Q: What does DFT (r2SCAN) give for Cu₃Al₂Se₆O₁₈ in #14?
A: The hole mass (along b) is 26 m_e and the hole mass (normal to the bc plane) is 34 m_e.

Task: estimate the r²SCAN+rVV10 result for C₄₀H₂₄F₄N₂O₈Rh₂ in #2.
Answer: hole mass (along a) 0.63 m_e

Task: estimate the r²SCAN+rVV10 result for Np₂ZnRb₂S₆ in #12.
Answer: hole mass (along b) 14 m_e and hole mass (along a) 24 m_e

Q: What does r²SCAN+rVV10 give for TbK₃Cl₆ in #14?
A: The hole mass (at 2° from the normal to the ab plane) is 7.5 m_e, the hole mass (along b) is 36 m_e and the hole mass (at 2° from a) is 36 m_e.